Calculated properties

compound & symmetry & method & result \\
\hline
cesium copper iodide CsCu$_{2}$I$_{3}$ & Cmcm & AM05 & unit cell volume (Z = 4) 845.5 Å³ \\
MoRu2Ni2 & Fmm2 & hybrid DFT (HSE06) & unit cell volume 251.3 Å³; number of formula units Z 4 \\
uranium nickel silicide UNi$_{2}$Si$_{2}$ & I4/mmm & DFT (r2SCAN) & unit cell volume 149.4 Å³; number of formula units Z 2 \\
PtNiAl$_{2}$ intermetallic & P4/mmm & DFT (r2SCAN) & unit cell volume (4 atoms) 52.29 Å³ \\
AgRuF7 & C2/m & DFT (r2SCAN) & unit cell volume 639.4 Å³; number of formula units Z 4 \\
Si$_{2}$CGe & R3m & PET-OMat-S (machine-learned potential) & unit cell volume (hexagonal axes, Z = 3) 184.0 Å³; volume per atom 15.33 Å³ \\
AuNiAgIn intermetallic & F222 & HISS & unit cell volume (Z = 4) 261.3 Å³ \\
Mo8P5 & Pm & DFT (r2SCAN) & unit cell volume 185.8 Å³; number of formula units Z 1; volume per atom 14.29 Å³ \\
Zn16Ge15SiAs8P24 & P1 & r²SCANh & unit cell volume 1306 Å³; number of atoms in the cell 64; volume per atom 20.40 Å³ \\
Ca$_{2}$Au$_{2}$Pb intermetallic & P4/mbm & DFT (r2SCAN) & unit cell volume (Z = 2) 250.5 Å³; volume per atom 25.05 Å³ \\
Ag$_{2}$CoGe$_{2}$Te$_{5}$ & Pca2$_{1}$ & r²SCAN+rVV10 & unit cell volume 1969 Å³; number of formula units Z 8; volume per atom 24.61 Å³ \\
Ag$_{5}$SbS$_{4}$ & C2/m & DFT (PBEsol) & unit cell volume 384.7 Å³; number of formula units Z 2 \\
Pd$_{2}$AgCu intermetallic & Fm-3m & DFT (PBEsol) & unit cell volume (16 atoms) 230.3 Å³ \\
calcium magnesium oxide Ca$_{3}$MgO & Pm-3m & hybrid DFT (HSE06) & unit cell volume 123.2 Å³; number of formula units Z 1; volume per atom 24.64 Å³ \\
rubidium telluride Rb$_{2}$Te$_{3}$ & Pnma & r²SCAN+rVV10 & unit cell volume (20 atoms) 799.2 Å³ \\
ThAl$_{2}$ intermetallic & P6/mmm & DFT (r2SCAN) & unit cell volume 70.23 Å³; number of formula units Z 1 \\